First-principles data

r²SCAN+rVV10 with HSE06 band edges run on Au2 K2 S4 Sn1 in No. 2, Sn-site Sb finished: 300 K emission peak width (FWHM) for capture of a VBM hole by the 0 charge state = 0.44 eV
r²SCAN+rVV10 with HSE06 band edges run on Sb2Se3 in C2/m, Fe on Sb's site, site 4i at 0.3 0 0.86 finished: 300 K emission peak width (FWHM) for capture of a VBM hole by the -1 charge state = 0.22 eV
r²SCAN with HSE06 band edges run on Li5ReO6 in C2/m, Zn on Li's site, site 4g at 0 0.32 0 (remark: further charges may be stable) finished: 300 K emission peak width (FWHM) for capture of a VBM hole by the 0 charge state = 0.64 eV
r²SCAN with HSE06 band edges run on bismuth metasilicate (Bi2SiO5) in No. 36, O monovacancy, at (0.25, 0.49, 0.22) on the 8b Wyckoff position (remark: further charges may be stable) finished: 300 K emission peak width (FWHM) for capture of a VBM hole by the 0 charge state = 0.58 eV